DFT results

Calculations on CrAg3S4 [Fmm2] with PBEsol+DMFT yield an electronic specific heat coefficient of 26.152 mJ/(mol K²).